Computed values

| formula | space group | system | theory | remark | result |
|---|---|---|---|---|---|
| Ga2SiS | P-4m2 | - | the study of doping limits (r2SCAN, against HSE06's band edges) | - | p-type Fermi-level pinning energy above the valence-band maximum 0.28 eV; n-type doping limit (E_CBM − EF) -0.093 eV |
| lithium metahafnate (Li2HfO3) | C2/c | N on the O site, 4c site (0.25, 0.25, 0), most favorable growth conditions for this defect | r2SCAN with HSE06 band edges | further charges may be stable | formation energy with the Fermi level at midgap 1.33 eV |
| Mg2Pd3Au4 | C2/m | - | DFT (r2SCAN) | - | unscreened Drude plasma frequency ħω_p 6.14 eV; lowest principal unscreened plasma frequency 5.73 eV; −Re(ε)/Im(ε) at a wavelength of 633 nm 0.60; solar-weighted absorptance of an optically thick sample 31 %; light transmittance τv of a 10 nm layer 34 %; hyperbolic window width 0.00 eV |
| ReIr3 | P63/mmc | - | DFT (PBEsol) | - | bulk modulus K 398 GPa |
| CaInNpCl6 | P-31c | - | r2SCAN+rVV10 | - | electron density-of-states effective mass 31 m_0; effective density of states in the conduction band at room temperature 4.4e+21 cm⁻³; separation between the lowest conduction band and the next one of the same spin 0.00 eV; energy separation to the opposite-spin conduction band minimum 0.83 eV; hole effective mass 47 m_0; hole DOS effective mass 16 m_0 |
| CsInCl2 | C2/m | - | r2SCAN+rVV10 | - | In–Cl nearest-neighbor distance 2.67 Å; Cs–Cl nearest-neighbor distance 3.36 Å |
| TlBiPo2 | R-3m | 300 K | r2SCAN+rVV10 | - | phonon frequency at which cumulative κ_lat reaches 50% of the total 28 cm⁻¹; phonon frequency at which cumulative κ_lat reaches 90% of the total 66 cm⁻¹ |
| tetrachloroplumbane (PbCl4) | I-42m | - | r2SCAN+D3(BJ) | - | calculated energy band gap 2.1 eV |
| Ba3SbO6 | P21/c | - | DFT (r2SCAN) | - | stiffness matrix element C46 7.5 GPa |
| La2Ir2Sn | C2/c | - | DFT (r2SCAN) | - | σ_abs/V for a small spherical nanoparticle in water at λ = 400–700 nm 13 μm²/μm³; σ_abs/V for a small spherical nanoparticle in water at λ = 700–1350 nm 5.1 μm²/μm³ |
| CdGaTaO5 | C2/c | - | r2SCAN shifted to the HSE06 gap | - | photon energy hν at the 1 per micron onset of direct absorption 4.51 eV; calculated blueshift of the absorption onset from the bandgap 0.38 eV; photon energy hν at the 10 per micron onset of direct absorption 5.21 eV; optical absorption coefficient for vertical transitions at a wavelength of 589 nm 0.00 per μm; ideal PCE at 0.5 μm absorber thickness (direct transitions only) 0.0 % |
| PbMnIrO6 | P-31c | - | r2SCAN + spin-orbit coupling | - | orbital moment μL of Mn with magnetisation parallel to [1 −1 0] -0.018 μB |